Compound; Symmetry; Method; Result
tetragonal RbKSr₂Bi₂; P4mm; r2SCAN+rVV10 shifted to the HSE06 gap; "calculated onset above band gap 0.35 eV; onset of direct absorption at 10 per μm 2.11 eV; direct absorption at 589 nm 9.8 per μm; efficiency of an ideal solar cell 0.5 μm thick by direct absorption 22.4 %"
orthorhombic CuNiSbS₃; P2₁2₁2₁; r2SCAN shifted to the HSE06 gap; "calculated onset above band gap 0.21 eV; onset of direct absorption at 10 per μm 1.77 eV; direct absorption at 589 nm 50 per μm; efficiency of an ideal solar cell 0.5 μm thick by direct absorption 27.7 %"
monoclinic Zn₃Ni₂Mn₄O₁₂; C2/c; r2SCAN+U shifted to the HSE06 gap; "calculated onset above band gap 0.44 eV; onset of direct absorption at 10 per μm 2.46 eV; direct absorption at 589 nm 1.4 per μm; efficiency of an ideal solar cell 0.5 μm thick by direct absorption 16.2 %"
rhombohedral FrRb₂Ag₃P₂; R3̄m; r2SCAN+rVV10 shifted to the HSE06 gap; "calculated onset above band gap 0.03 eV; onset of direct absorption at 10 per μm 2.43 eV; direct absorption at 589 nm 3.4 per μm; efficiency of an ideal solar cell 0.5 μm thick by direct absorption 23.6 %"
orthorhombic CdAs₂; Pna2₁; r2SCAN+rVV10 shifted to the HSE06 gap; "calculated onset above band gap 0.10 eV; onset of direct absorption at 10 per μm 2.04 eV; direct absorption at 589 nm 12 per μm; efficiency of an ideal solar cell 0.5 μm thick by direct absorption 26.4 %"
KHS4; P-1; r2SCAN+rVV10 shifted to the HSE06 gap; "calculated onset above band gap 0.75 eV; onset of direct absorption at 10 per μm 3.03 eV; direct absorption at 589 nm 0.00 per μm; efficiency of an ideal solar cell 0.5 μm thick by direct absorption 8.3 %"
monoclinic YAuTe₂; Cm; r2SCAN+rVV10 shifted to the HSE06 gap; "calculated onset above band gap 0.26 eV; onset of direct absorption at 10 per μm 1.92 eV; direct absorption at 589 nm 15 per μm; efficiency of an ideal solar cell 0.5 μm thick by direct absorption 26.5 %"
rhombohedral K₄NiAs₂; R3̄m; r2SCAN+rVV10 shifted to the HSE06 gap; "calculated onset above band gap 0.11 eV; onset of direct absorption at 10 per μm 2.06 eV; efficiency of an ideal solar cell 0.5 μm thick by direct absorption 25.4 %"
monoclinic Rb₃NpS₄; P2/c; r2SCAN+rVV10 shifted to the HSE06 gap; "calculated onset above band gap 0.05 eV; onset of direct absorption at 10 per μm 1.35 eV; direct absorption at 589 nm 11 per μm; efficiency of an ideal solar cell 0.5 μm thick by direct absorption 31.3 %"
hexagonal AcTeF; P6₃/mmc; r2SCAN shifted to the HSE06 gap + SOC; "calculated onset above band gap 0.23 eV; onset of direct absorption at 10 per μm 3.24 eV; direct absorption at 589 nm 1.5 per μm; efficiency of an ideal solar cell 0.5 μm thick by direct absorption 20.1 %"
monoclinic FeAsS; P2₁/c; r2SCAN shifted to the HSE06 gap; "calculated onset above band gap 0.37 eV; onset of direct absorption at 10 per μm 1.75 eV; direct absorption at 589 nm 16 per μm; efficiency of an ideal solar cell 0.5 μm thick by direct absorption 21.6 %"
SnHSe2; Pm; r2SCAN+rVV10 shifted to the HSE06 gap; "calculated onset above band gap 0.51 eV; onset of direct absorption at 10 per μm 1.95 eV; direct absorption at 589 nm 9.4 per μm; efficiency of an ideal solar cell 0.5 μm thick by direct absorption 7.8 %"